{"formula": "rhombohedral ordered Cd0.8Hg0.2S0.2Se0.8", "sg": "R3m, No. 160", "xc": "SOGGA", "volume of the conventional unit cell (hexagonal axes, 30 atoms) [Å³]": 821.1}
{"formula": "TaCdCu", "sg": "P4/nmm", "xc": "r²SCAN", "volume of the unit cell [Å³]": 100.2, "number of formula units Z": 2}
{"formula": "tetragonal Ru2SrP2", "sg": "I4/mmm, No. 139", "xc": "PBEsol", "cell volume V [Å³]": 177.8, "number of formula units Z": 2, "volume per atom [Å³]": 17.78}
{"formula": "Heusler GaVNi2", "xc": "PET-OMat (a learned potential that was trained on PBE), at its own relaxed structure and not DFT's", "volume of the unit cell (16 atoms) [Å³]": 194.2, "volume per atom [Å³]": 12.14}
{"formula": "trigonal Zr3HfCN3", "sg": "P3m1, No. 156", "xc": "PBEsol", "unit cell volume [Å³]": 95.45, "number of formula units Z": 1}
{"formula": "fcc Pd", "xc": "EAM (force field)", "conventional cell volume (4 atoms) [Å³]": 58.88}
{"formula": "VNbP2", "sg": "Pmc21", "xc": "HSE06", "volume of the unit cell (Z = 2) [Å³]": 115.8}
{"formula": "hexagonal Sn2Rh3Ca", "sg": "P6mm, No. 183", "xc": "SOGGA", "unit cell volume (Z = 1) [Å³]": 116.1, "volume per atom [Å³]": 19.36}
{"formula": "monoclinic ordered FrCs0.5K1.5Cl3", "sg": "C2/m, No. 12", "xc": "r²SCAN", "cell volume (24 atoms) [Å³]": 900.1}
{"formula": "TaTe2Br6", "sg": "C2/m", "xc": "r²SCAN", "volume of the unit cell [Å³]": 1437, "number of formula units Z": 4}
{"formula": "hexagonal TaSTe", "sg": "P-6m2, No. 187", "xc": "PBE+D3(BJ)", "unit cell volume (Z = 2) [Å³]": 129.0}
{"formula": "ZrTaAlC", "sg": "Cm", "xc": "r²SCAN", "conventional cell volume [Å³]": 375.7, "number of atoms in the cell": 24, "volume per atom [Å³]": 15.65}
{"formula": "orthorhombic Sc2IF5", "sg": "Pbam, No. 55", "xc": "r²SCAN", "unit cell volume (32 atoms) [Å³]": 668.5, "volume per atom [Å³]": 20.89}
{"formula": "monoclinic CaO6Br2", "sg": "C2/c, No. 15", "xc": "MACE-MPA-0 (machine-learned potential)", "unit cell volume [Å³]": 583.4, "number of formula units Z": 4}
{"formula": "Ga2AlSb3", "sg": "Imm2", "xc": "PET-MAD-S 1.6 (machine-learned potential)", "volume of the unit cell [Å³]": 349.6, "number of atoms in the cell": 12, "volume per atom [Å³]": 29.13}
{"formula": "tetragonal CdPb6Se7", "sg": "I4/mmm, No. 139", "xc": "r²SCAN", "unit-cell volume [Å³]": 804.3, "number of formula units Z": 2}
{"formula": "orthorhombic BePtTa", "sg": "Pnma, No. 62", "xc": "r²SCAN", "unit-cell volume (12 atoms) [Å³]": 161.6, "volume per atom [Å³]": 13.47}
{"formula": "Cd6ZnS2Se5", "sg": "R3m", "xc": "PBEsol", "conventional cell volume (hexagonal axes) [Å³]": 1108, "number of formula units Z": 3}
{"formula": "V2WCN2", "sg": "Amm2", "xc": "PET-OMat-S (machine-learned potential)", "cell volume V [Å³]": 112.7, "number of atoms in the cell": 12, "volume per atom [Å³]": 9.395}
{"formula": "CrB-type NbB", "sg": "Cmcm", "xc": "PBEsol", "unit-cell volume [Å³]": 89.76, "number of atoms in the cell": 8}
{"formula": "orthorhombic Al2InP2Sb", "sg": "Imm2, No. 44", "xc": "r2SCAN+SOC", "volume of the unit cell (12 atoms) [Å³]": 297.9}
{"formula": "CaAgTaS4", "sg": "Cmcm", "xc": "r2SCAN+rVV10", "unit-cell volume [Å³]": 694.7, "number of atoms in the cell": 28}
{"formula": "tetragonal ZnPd2TiLa", "sg": "I-4m2, No. 119", "xc": "r2SCAN+rVV10", "conventional cell volume [Å³]": 195.4, "number of formula units Z": 2}
{"formula": "cubic SnIr7", "sg": "Fm-3m, No. 225", "xc": "PET-OMAD-S (machine-learned potential)", "unit cell volume [Å³]": 468.0, "number of atoms in the cell": 32}